Simulation summary

crystal & symmetry & theory & result \\
\hline
FeInO6Pt & P42nm & r2SCAN + spin-orbit coupling & orbital moments (spins along c, Fe) 0.019 μB; orbital moments (spins along c, Pt) 0.064 μB; orbital moments (spins along a, Fe) 0.014 μB; orbital moments (spins along a, Pt) 0.056 μB \\
MnIr3 & Cmmm & r2SCAN + spin-orbit coupling & orbital moments (spins along b, Mn) 0.060 μB; orbital moments (spins along c, Mn) 0.073 μB \\